Calculated properties

Calculations on Sc6WO12 (#148) ((0001) biaxial strain, ε∥ = +2.4%, ε⊥ = 0) with PBEsol yield an avg. in-plane stress (+ = tension) of 8.402 GPa. With optB88-vdW, we obtain for Cs4Au2PBi (Amm2) an electron effective mass of 0.27 mₑ. With r2SCAN shifted to the HSE06 gap+SOC, we obtain for Li2TlSbBr6 (R-3) a calculated excess of the optical onset over the energy gap of 0.06 eV, a photon energy at which the direct absorption coefficient reaches 10 μm⁻¹ of 3.18 eV, a coefficient of direct absorption for 589 nm light of 0.00 per μm and an ideal solar cell efficiency for a 0.5 μm thick absorber with direct absorption only of 9.6 %. Calculations on lithium replacing magnesium in magnesium orthotellurate (Mg3TeO6) (#146) (at (0, 0, 0.49), Wyckoff 3a) with r2SCAN with HSE06 band edges (remark: further charges may be stable) yield a full width at half maximum of the emission band at 300 K for electron capture at charge 0 of 0.73 eV. With r2SCAN, we obtain for Hf3Rh2Au3 (#189) (remark: metallic, and in good metals electrons carry most of the heat) a K/G of 2.54, a longitudinal wave speed cL of 4.06 km/s, a transverse speed of sound of 2.07 km/s, a mean sound velocity vm of 2.32 km/s, a Debye temperature θD of 263 K and a minimum lattice thermal conductivity κ_min of 0.66 W/mK. With r2SCAN+SOC, we obtain for electrons in calcium borophosphate (CaBPO5) (#152) a Seebeck coefficient at 900 K and a carrier concentration of 1e+18 cm⁻³ of -555 uV/K, a Seebeck coefficient at 900 K and a carrier concentration of 1e+19 cm⁻³ of -358 uV/K and a Seebeck coefficient at 900 K and a carrier concentration of 1e+20 cm⁻³ of -172 uV/K. Calculations on Fd-3m Ge(111) on top of P63/mmc Sc2O2S(0001) with r2SCAN+rVV10 with HSE06 band edges yield a valence band step from Sc2O2S to Ge of 2.03 eV and a conduction band step from Sc2O2S to Ge of -0.54 eV. Calculations on FeAs3O9 (#9) (300 K) with r2SCAN+U yield a median mean free path of heat-carrying phonons of 34 nm, a thermal-conductivity-weighted median phonon group velocity of 2.6 km/s and a median lifetime of heat-carrying phonons of 12 ps.